Formula  Space group  Method  Remark  Result
AgAl2S4  P-42m  MACE-MPA-0 (machine-learned potential)  -  cell volume V 159.9 Å³; number of atoms in the cell 7
Zn2TiGeO6  R3  rigid-ion Morse (force field)  -  cell volume V (hexagonal axes, Z = 3) 301.2 Å³
PtTeSe4  P-1  rVV10  -  cell volume V (Z = 1) 147.9 Å³
Ag2In3Sn4  C2/m  DFT (r2SCAN)  -  cell volume V 454.3 Å³; number of formula units Z 2
LaPdBi  F-43m  DFT (r2SCAN)  -  cell volume V (12 atoms) 333.4 Å³
AuIrO4  P2/m  DFT (r2SCAN)  -  cell volume V 77.52 Å³; number of formula units Z 1
Pd8Cu2In  C2/m  PET-OMat-S (machine-learned potential)  -  cell volume V (Z = 2) 333.0 Å³
TlGeSbBr6  P312  OFR2  -  cell volume V 310.0 Å³; number of atoms in the cell 9
LaMgSi  I41md  PET-OMat-S (machine-learned potential)  -  cell volume V (Z = 4) 305.3 Å³
MnCoGa2  P4/mmm  DFT (r2SCAN)  -  cell volume V (Z = 1) 51.20 Å³
TlPbI3  Cmcm  DFT (r2SCAN)  -  cell volume V 844.9 Å³; number of formula units Z 4; volume per atom 42.25 Å³
Y2Ni2Hg  Immm  DFT (r2SCAN)  -  cell volume V 195.3 Å³; number of atoms in the cell 10; volume per atom 19.53 Å³
CsGeCl3  P2_1/m  DFT-PBEsol  -  cell volume V 326.3 Å³; number of atoms in the cell 10
SrAl2ZrO6  R32  SevenNet-l3i5+D3(BJ) (machine-learned potential)  -  cell volume V (hexagonal axes) 306.4 Å³; number of atoms in the cell 30
ordered Zr0.5Ti0.5O2  Pc  DFT-PBE  -  cell volume V (12 atoms) 134.5 Å³
PbAl4O8  C2/m  DFT (r2SCAN)  -  cell volume V 283.7 Å³; number of formula units Z 2
TaSi  Pnma  PET-OMAD-S (machine-learned potential)  -  cell volume V (8 atoms) 120.3 Å³
BAl2As2Sb  Imm2  MACE-MPA-0 (machine-learned potential)  -  cell volume V 259.9 Å³; number of atoms in the cell 12; volume per atom 21.66 Å³
LiGaO2  P4mm  optB86b-vdW+U  -  cell volume V 52.42 Å³; number of atoms in the cell 4; volume per atom 13.11 Å³
CuAg3TiTe4  I222  DFT (r2SCAN)  -  cell volume V (18 atoms) 503.1 Å³; volume per atom 27.95 Å³
Be2AlSbO6  C2  DFT (r2SCAN)  -  cell volume V (Z = 2) 181.0 Å³; volume per atom 9.050 Å³
MnTe2  P-3m1  DFT (LDA)  doubtful  cell volume V (Z = 1) 67.78 Å³
AgCu5  P4/mmm  DFT-PBEsol  -  cell volume V 73.55 Å³; number of atoms in the cell 6; volume per atom 12.26 Å³
Al4Te2SeS  P31m  PBE+D3(BJ)  -  cell volume V (24 atoms) 635.6 Å³
ordered AgBr0.5Cl0.5  P4/mmm  DFT-PBE  -  cell volume V (4 atoms) 94.00 Å³
SrIrRhSe6  P312  AM05  -  cell volume V (Z = 1) 208.4 Å³
K2TeO3  P321  DFT-PBEsol  -  cell volume V (12 atoms) 240.4 Å³
Ag5Te2Se2  C2/m  r²SCAN+rVV10  -  cell volume V (18 atoms) 430.9 Å³; volume per atom 23.94 Å³
Li3AuSn  R3m  r²SCAN+rVV10  -  cell volume V (hexagonal axes, 15 atoms) 244.8 Å³; volume per atom 16.32 Å³
tetragonal SiS2  I-42d  PBEsol+D3  -  cell volume V (Z = 4) 243.7 Å³
MgCdZnO3  P3m1  DFT-PBEsol  -  cell volume V 79.37 Å³; number of atoms in the cell 6; volume per atom 13.23 Å³
Ga4P3As  R-3m  HSE12s  -  cell volume V (hexagonal axes) 414.5 Å³; number of atoms in the cell 24; volume per atom 17.27 Å³